Calculated properties

Compound & Space group & Functional & Result \\
\hline
trigonal ZrSiC$_{2}$ & P3m1 & PBE & conventional cell volume (12 atoms) 161.7 Å³ \\
orthorhombic Ag$_{2}$MgGeS$_{2}$Se$_{2}$ & Fmm2 & AM05 & conventional cell volume 759.9 Å³; number of formula units Z 4 \\
orthorhombic YAgZrS$_{4}$ & Imma & PBEsol & conventional cell volume (28 atoms) 635.1 Å³ \\
AuIn3As2Te2 & P-42m & r2SCAN & conventional cell volume (16 atoms) 505.0 Å³; volume per atom 31.56 Å³ \\